Calculated properties

| Compound | Space group | Functional | Result |
|---|---|---|---|
| Ba2AsP | Cm, No. 8 | r2SCAN+rVV10 | hole effective mass along the b axis 0.15 m₀; hole effective mass m_h* at 22° from [001] 0.41 m₀; hole effective mass at 6° from [101] 1.2 m₀ |
| RhCdRbF6 | Imma, No. 74 | DFT-r2SCAN | m*_h,a 1.8 m₀; hole effective mass along the b axis 36 m₀ |
| C7H6ClNO5 | P2_1, No. 4 | r2SCAN+rVV10 | hole effective mass at 9° from [10−1] 26 m₀; hole effective mass along the b axis 31 m₀ |
| CdI2-type cobalt(IV) oxide | - | r2SCAN+U+rVV10 | valence-band hole effective mass within the ab plane 1.7 m₀; c-axis hole effective mass 1.5 m₀ |